a-Al–La–Ba–O (20.3 at.% Al, 14.1 at.% La, 7 at.% Ba and 58.6 at.% O) by r2SCAN+rVV10 (remark: a learned potential made the glass) -> density 4.80 g/cm³
GaAs (gallium arsenide), Se-B pair (Se$_{\mathrm{As}}$–B$_{\mathrm{Ga}}$) by HSE06 (remark: at or just beyond a band edge in HSE06) -> transition level above valence band (+1/0) 1.40 eV, transition level below conduction band (+1/0) -0.05 eV
ZrTiPt2Si2 (P-4m2), -1.6% biaxial strain in the (100) plane by MS1 -> volume 17.5 Å³ per atom
CuSe$_7$SiY$_3$ (P6$_3$) by r2SCAN -> isochoric specific heat at 298 K 0.309 J/(g K)
Ta$_2$NiS$_5$ (tantalum nickel sulfide) (Cmcm), (041) surface plane, top layer S (out of 3 S), then S (out of TaS), a half-occupied layer of Ta, Ni, S, Ta (out of TaS), 3 S, 2 S (out of 3 S) and TaS by r2SCAN+rVV10 -> surface energy 0.28 J/m²
Lu2MnIr4As3 (P-4m2), on the lattice of La2MnIr4As3 by PBEsol -> mean distance to the nearest neighbour 2.587 Å, mean distance from the Lu site to its 16 nearest neighbours 3.245 Å
HfMoO$_6$Sn (P4$_2$nm) by r2SCAN -> energy above hull 97 meV/atom, cohesive energy 6.08 eV/atom, density 7.47 g/cm³, formation energy with spin-orbit coupling -2.492 eV/atom
Sc4AsSb2Bi (P2/m) by PBEsol -> lowest optical phonon at the zone centre (negative if imaginary) 68.37 cm⁻¹
CuAgSc2S3Te (Cm), on the lattice of CuAgAl2S3Te by rMS-RPBEl (remark: doubtful) -> hole mass (harmonic mean over directions) 0.915 m_e
Ge$_3$S$_2$Tl$_3$ (P$\bar{3}$m1) by r2SCAN+rVV10 -> bulk modulus 30 GPa
Sc4RhIr2 (R-3m) by r2SCAN -> superconducting temperature at other mu star (0.10) 0.00 K, superconducting temperature at other mu star (0.16) 0.00 K
HfRhSnTc (F$\bar{4}$3m) by r2SCAN -> mean Bader charge (Hf) 1.59 e, mean Bader charge (Tc) -0.79 e, mean Bader charge (Rh) -1.11 e, mean Bader charge (Sn) 0.31 e